DFT results

formula  symmetry  method  remark  net magnetic moment [μB per formula unit]
AuNi7  Fm-3m  r²SCAN  -  5.27
Fe2O9PbSr3  P-3m1  LAK  another spin order may be lower  8.00